{"formula": "ordered Hg0.25Zn0.75Te(110) surface", "sg": "I-42m", "xc": "r²SCAN", "specific surface energy [J m⁻²]": 0.27}
{"formula": "CsInS2(001) surface", "sg": "C2/c", "xc": "r²SCAN", "specific surface energy [J m⁻²]": 0.21}